First-principles data

r²SCAN+rVV10 gives the Pt(100)–1L HfSe<sub>2</sub> interface (remark: the sheet didn't stay whole) a unrelaxed work of separation of 2.15 J/m², a spacing of 2.34 Å, a work function of the contact of 5.81 eV and a change of vacuum level on adding the sheet of -0.667 eV.
r²SCAN+rVV10 gives the RuO<sub>2</sub>(110)–1L GeS interface (remark: the sheet didn't stay whole) a unrelaxed work of separation of 1.83 J/m², a spacing of 1.61 Å, a work function of the contact of 5.48 eV and a change of vacuum level on adding the sheet of -0.766 eV.
r²SCAN+rVV10 gives the Au(111)–1L PtTe<sub>2</sub> interface a unrelaxed work of separation of 0.965 J/m², a spacing of 2.67 Å, a work function of the contact of 5.20 eV and a change of vacuum level on adding the sheet of -0.665 eV.
r²SCAN+rVV10 gives the Hf(0001)–1L PtS<sub>2</sub> interface (remark: the sheet didn't stay whole) a unrelaxed work of separation of 5.30 J/m², a spacing of 1.91 Å, a work function of the contact of 4.57 eV and a change of vacuum level on adding the sheet of 0.815 eV.
r²SCAN+rVV10 gives the Pd(100)–1L antimonene interface a unrelaxed work of separation of 2.213 J/m², a spacing of 2.132 Å, a work function of the contact of 5.155 eV and a change of vacuum level on adding the sheet of -0.615 eV.
r²SCAN+rVV10 gives monolayer SnSe2 on Ti(0001) (remark: the sheet didn't stay whole) a unrelaxed work of separation of 6.878 J/m², a spacing of 1.85 Å, a work function of the contact of 4.651 eV and a change of vacuum level on adding the sheet of 1.088 eV.